First-principles data

| Compound | Space group | Theory | Compression modulus [GPa] |
|---|---|---|---|
| rhombohedral GdCo12B6 | R-3m | r²SCAN | 217 |